Simulation summary

Within LDA (VWN), LiPd (space group P-6m2) is found to have a mean density of states in a window of roughly ±0.2 eV centred on EF of 0.322 states/eV per atom and a mean magnitude of the group velocity on the Fermi surface of 7.508 10⁵ m/s.